Task: estimate the r²SCAN result for the (116) surface of MnPd5Zn2 in I4/mmm.
Answer: specific surface energy 1.59 J/m^2